Calculated properties

Formula; Symmetry; Theory; Result
Hf3Rh; I-42m; r2SCAN meta-GGA; unit cell volume (32 atoms) 638.4 Å³
ScAgC2; P4/nmm; DFT-LDA; "unit cell volume (Z = 2) 97.14 Å³; volume per atom 12.14 Å³"
rhombohedral Pb5S4Te; R-3m; DFT-LDA; cell volume V (hexagonal axes, 30 atoms) 793.4 Å³
SrMn2Ge; Cmcm; r2SCAN meta-GGA; "volume of the unit cell 352.0 Å³; number of formula units Z 4"
tetragonal TiTaMo2; P4mm; MACE-MPA-0 (machine-learned potential); "volume of the unit cell 66.26 Å³; number of formula units Z 1"
orthorhombic TaNiB; Pnma; r2SCAN meta-GGA; unit-cell volume (Z = 4) 130.1 Å³
tetragonal Mn3Pt; P-4m2; DFT (PBEsol); volume of the unit cell (4 atoms) 50.33 Å³
orthorhombic indium oxybromide; Pmmn; PBEsol+D3(BJ); unit cell volume (6 atoms) 122.4 Å³
orthorhombic Eu2Ta2O7; Cmcm; r2SCAN meta-GGA; cell volume V (44 atoms) 608.1 Å³
orthorhombic LiCaSc2C4; Immm; r2SCAN meta-GGA; "unit cell volume 204.5 Å³; number of formula units Z 2"
trigonal HfMoN2; P-3m1; DFT (PBE); conventional cell volume (Z = 1) 44.13 Å³
monoclinic Ta3O6N; Cm; HSE06 hybrid DFT; unit cell volume (Z = 6) 822.0 Å³
monoclinic SiTeS4; P21/c; r2SCAN+rVV10; "cell volume 600.0 Å³; number of formula units Z 4"
rhombohedral Li3NbTe3S; R3m; SevenNet-l3i5 (machine-learned potential); cell volume V (hexagonal axes, Z = 3) 784.4 Å³
orthorhombic Be3CdO4; Amm2; SevenNet-0 (machine-learned potential); "conventional cell volume 153.7 Å³; number of formula units Z 2"
cubic SrZrO3; Pm-3m; CHGNet 0.3.0 (machine-learned potential); "volume of the unit cell (Z = 1) 73.98 Å³; volume per atom 14.80 Å³"